First-principles data

[r2SCAN+U] ordered Sr0.5Ca0.5MnO3(010) in Pmc21, No. 26, terminated by 2 O, with O beneath: calculated gap at face = 1.12 eV
[r2SCAN+rVV10] Cs2LaBiS4 in P2/m: energy above hull = 0.0 meV/atom, cohesive energy = 4.14 eV/atom, density = 4.94 g/cm³, formation energy with spin-orbit coupling = -1.521 eV/atom